With r2SCAN with spin–orbit coupling, we obtain for Bi2TiO5 in Pnma, orthorhombic a bandgap (r2SCAN, SOC included) of 2.61 eV.

With r2SCAN with spin–orbit coupling, we obtain for Na3LiF4 in Cmmm a bandgap (r2SCAN, SOC included) of 7.63 eV.

With r2SCAN with spin–orbit coupling, we obtain for MgAl6O10 in Cm a bandgap (r2SCAN, SOC included) of 4.51 eV.

With r2SCAN with spin–orbit coupling, we obtain for ordered NaMg0.5Cd0.5F3 in P21/c, monoclinic a bandgap (r2SCAN, SOC included) of 5.66 eV.

Calculations on Rb2NiPd2S4 in Fmmm, orthorhombic with r2SCAN with spin–orbit coupling yield a bandgap (r2SCAN, SOC included) of 1.19 eV.

Calculations on NaSrP in P-62m, hexagonal with r2SCAN with spin–orbit coupling yield a bandgap (r2SCAN, SOC included) of 1.78 eV.

Calculations on elpasolite Cs2KLuF6 with r2SCAN with spin–orbit coupling yield a bandgap (r2SCAN, SOC included) of 5.69 eV.

Calculations on NaBr·H2O in Pmma, orthorhombic with r2SCAN with spin–orbit coupling yield a bandgap (r2SCAN, SOC included) of 4.91 eV.